Compound & Space group & Functional & Unit cell volume [Å³] & Number of atoms in the cell & Volume per atom [Å³] \\
\hline
monoclinic CdPb2Te3 & #5 & rev-vdW-DF2 & 424.8 & 12 & 35.40 \\